Formula, Symmetry, System, Functional, Result
LiGdHg16Be2Se20, "P1, no. 1", (-111) surface plane, r²SCAN+rVV10, surface energy γ 0.4 J/m2
BaZn2F6, P-31m, -, r2SCAN, Vzz(Ba) -5.91 ×10²¹ V/m²; asymmetry parameter of the electric field gradient at Ba 0.00; absolute value of the nuclear quadrupole coupling constant of barium 33.7 MHz; highest Ba NQR frequency 16.9 MHz; Vzz(Zn) 0.26 ×10²¹ V/m²; asymmetry parameter of the electric field gradient at Zn 0.00